DFT results

crystal  space group  case  method  remark  result
CuAu6In  P4/mmm  -  r2SCAN  -  shear modulus 14.5 GPa; Young's modulus 42.0 GPa; Poisson ratio 0.45; density 16.3 g/cm³; hydrostatic bulk modulus 139 GPa; universal anisotropy index 0.71
CuMg3  Pnma  -  r2SCAN  -  electrons per atom (filled shells, Cu 3d) 9.9; band centre from the Fermi level (filled shells, Cu 3d) -3.30 eV
Dy5(BO3)2F9  C2/c  -  r2SCAN  4f levels left out  energy above hull 12 meV/atom; density 7.31 g/cm³
AgSr2As  Fm-3m  on the lattice of Ba2AgAs  r2SCAN  -  mean distance to the nearest neighbour 3.478 Å; mean distance from the Sr site to its 8 nearest neighbours 3.478 Å
Sb2TeS2  R3m  p-type carriers  r2SCAN + spin-orbit coupling  The undoped crystal's own electrons and holes change the coefficient by 10 μV/K or more up to 10¹⁸ per cm³ at 600 K and up to 10¹⁹ at 900 K, and the second set's often at heavier doping and lower temperature too. Those values hang on the gap, and on giving electrons and holes the same relaxation time. r2SCAN usually makes a gap too narrow. HSE06 gives these bands a gap of 0.70 eV  highest power factor over relaxation time (300 K) 28 ×10¹⁰ W/(m K² s); highest power factor over relaxation time (600 K) 71 ×10¹⁰ W/(m K² s); highest power factor over relaxation time (900 K) 110 ×10¹⁰ W/(m K² s)
Zr5NbRu6  Immm  -  r2SCAN  -  field gradient Vzz (Nb) 0.56 ×10²¹ V/m²; field gradient's asymmetry (Nb) 0.36; quadrupole coupling size (Nb) 4.34 MHz; highest NQR line (Nb) 0.715 MHz
UBa2Na2O2S4  P-1  at 300 K  r2SCAN  -  median free path (heat carriers) 11 nm; median speed (heat carriers) 2.2 km/s; median lifetime (heat carriers) 4.8 ps
Sc4PTe2Se  P2/m  -  r2SCAN  -  bulk modulus 79 GPa